Simulation summary

1. Sr4Sn3VO12 [P21/c]: r2SCAN+U V/N 12.9 Å³/atom
2. Zr<sub>2</sub>Tc [I4/mmm, tetragonal]: r2SCAN V/N 19.8 Å³/atom